{"compound": "sodium nickel manganese oxide (Na4Ni3MnO8)", "space_group": "No. 12", "method": "r2SCAN+U shifted to the HSE06 gap", "calculated absorption threshold measured from the band-gap energy [eV]": 0.48, "absorption threshold for vertical transitions at α = 10 μm⁻¹ [eV]": 2.29, "optical absorption coefficient for vertical transitions at a wavelength of 589 nm [per μm]": 0.00, "photovoltaic efficiency limit of a 0.5 μm film from direct optical transitions [%]": 14.0}
{"compound": "Y2C2F", "space_group": "No. 15", "method": "r²SCAN", "Drude plasma energy ħΩ_p [eV]": 2.60, "v_F,rms [×10⁵ m/s]": 4.16, "ρ·λ [×10⁻¹⁶ Ω m²]": 31.5, "smallest intraband plasma frequency [eV]": 1.08, "maximum plasma energy ħω_p [eV]": 3.46, "ρλ product along the best axis [×10⁻¹⁶ Ω m²]": 17.9}
{"compound": "YSiGe", "space_group": "No. 191", "system": "superlattice period 2 + 2", "method": "PBEsol", "formation energy per atom [eV atom⁻¹]": -0.57}
{"compound": "glassy aluminum tantalum hafnium lanthanum oxide (Al0.81Ta0.07Hf0.06La0.06O1.6)", "method": "r2SCAN+rVV10", "remark": "a learned potential made the glass", "minimum thermal conductivity κ_min at 300 K from the Cahill model [W m-1 K-1]": 1.2, "high-temperature minimum thermal conductivity (Cahill model) [W m-1 K-1]": 1.5, "longitudinal sound velocity v_l [km s⁻¹]": 6.59, "transverse speed of sound [km s⁻¹]": 3.63}
{"compound": "Ag-Pt compound Ag4Pt3", "space_group": "No. 44", "method": "PBEsol", "density [g/cm³]": 15.28, "avg. NN distance r_NN [Å]": 2.769, "cell length a [Å]": 2.777, "unit-cell parameter b [Å]": 4.050, "unit-cell parameter c [Å]": 19.65, "average distance from the Ag site to its 12 nearest neighbors [Å]": 2.821}
{"compound": "Hg3SnSe3Te", "space_group": "No. 38", "method": "HSE06", "calculated band gap E_g [eV]": 0.00}
{"compound": "lanthanum iridium zinc antimonide (La2Ir3ZnSb4)", "space_group": "No. 115", "system": "antimony-121 Mössbauer spectra", "method": "r²SCAN", "mean isomer shift δ with respect to InSb [mm/s]": 1.97}
{"compound": "Ba-In-Sn compound BaIn7Sn5", "space_group": "No. 44", "method": "r²SCAN", "DOS at E_F with SOC [per eV per atom]": 0.44}
{"compound": "Co4NiPt5", "space_group": "P4/mmm", "method": "r²SCAN", "calculated band gap E_g [eV]": 0.00}
{"compound": "Li2MoO3(TeO3)", "space_group": "No. 14", "method": "r2SCAN+D3", "formation energy per atom [eV atom⁻¹]": -1.96}
{"compound": "NbO2F", "space_group": "Cc", "method": "r²SCAN", "vibrational free energy at 50 K [meV/atom]": 63, "vibrational free energy at 100 K [meV/atom]": 62, "vibrational free energy at 200 K [meV/atom]": 51, "vibrational free energy at 298 K [meV/atom]": 33, "vibrational free energy at 600 K [meV/atom]": -60, "vibrational free energy at 1000 K [meV/atom]": -239}
{"compound": "magnesium gold germanide (Mg6Au5Ge)", "space_group": "No. 65", "method": "r²SCAN", "DOS at E_F with SOC [per eV per atom]": 0.29}
{"compound": "Y4NO3", "space_group": "No. 221", "method": "SevenNet-l3i5 (machine-learned potential)", "Voigt–Reuss–Hill shear modulus [GPa]": 75.84, "Hill-averaged Young's modulus [GPa]": 200.0, "elastic stiffness c11 [GPa]": 295.6, "elastic stiffness c12 [GPa]": 128.0, "elastic stiffness c44 [GPa]": 70.93, "Poisson's ratio (Hill)": 0.319}
{"compound": "NbNi4P16", "space_group": "C2/c", "method": "r²SCAN", "remark": "metallic, and in good metals electrons carry most of the heat", "ratio of bulk to shear moduli (K/G)": 1.49, "longitudinal elastic wave velocity (v_l) [km s⁻¹]": 7.52, "S-wave velocity V_S [km s⁻¹]": 4.47, "mean sound velocity v_m [km s⁻¹]": 4.95, "θ_D [K]": 601, "glass limit of κ_lat [W m-1 K-1]": 1.5}
{"compound": "Y-Cu-Ga compound YCu6Ga6", "space_group": "No. 71", "system": "(001) surface", "method": "r²SCAN", "remark": "on the YCu2Ga2 side of (001), with the saddle 0.07 eV below the gas", "NH3 dissociation barrier starting from the gas-phase molecule at the r2SCAN level [eV]": 0.00}
{"compound": "ordered Y3PTe1.5S0.5", "space_group": "No. 12", "method": "r2SCAN+rVV10", "DOS at E_F with SOC [per eV per atom]": 0.37}